Task: estimate the r²SCAN result for Mg2Ag9Ga (P4/mmm).
Answer: electrons per atom (filled shells, Ag 4d) 9.9, band centre from the Fermi level (filled shells, Ag 4d) -5.07 eV, electrons per atom (filled shells, Ga 4s) 1.5, band centre from the Fermi level (filled shells, Ga 4s) -6.27 eV, electrons per atom (filled shells, Ga 4p) 2.7 and band centre from the Fermi level (filled shells, Ga 4p) -3.20 eV

Q: What does r2SCAN+rVV10 give for Cs3LaTb2Te6 (C2/m) (remark: 4f levels left out)?
A: The energy above hull is 5 meV/atom, the density is 5.57 g/cm³ and the formation energy with spin-orbit coupling is -1.683 eV/atom.

Q: What does optB88-vdW give for In3BN3P (P3m1) (-2% biaxial strain parallel to (11-20))?
A: The energy relative to the unstrained cell is 9.840 meV/atom and the mean in-plane stress, positive in tension is -5.185 GPa.

Q: What does r²SCAN give for Gd-155 Moessbauer spectrometry of BaGdB12 (P4/mmm)?
A: The isomer shift against a source in SmPd3 (Gd) is 0.87 mm/s, the quadrupole coupling (Gd) is 0.24 mm/s, the field gradient Vzz (Gd) is 0.54 ×10²¹ V/m² and the field gradient's asymmetry (Gd) is 0.99.

Task: estimate the PBEsol result for In2Al2P3As (11-20) (P3m1) (8.1 Å thick film).
Answer: surface ionization energy 5.54 eV

Task: estimate the r²SCAN result for Pd7ZnAs2 (I4/mmm).
Answer: formation energy -0.40 eV/atom

Q: What does r²SCAN give for Fe7Ni5 (Cmmm) (remark: metallic, and in good metals electrons carry most of the heat)?
A: The bulk over shear modulus is 2.95, the longitudinal sound speed is 5.72 km/s, the transverse sound speed is 2.76 km/s, the mean sound speed is 3.11 km/s, the Debye temperature is 410 K and the minimum lattice thermal conductivity is 1.2 W/(m K).

Q: What does HSE06 with spin-orbit coupling give for Fr4Sr3CaBi4 (P-42m)?
A: The calculated band gap is 0.73 eV.